DFT results

CoAuF6 in P-1 was studied in r2SCAN+U+rVV10, where its average on-site IFC (Co) equals 360 N/m, its average on-site IFC (Au) equals 543 N/m and its average on-site IFC (F) equals 154 N/m.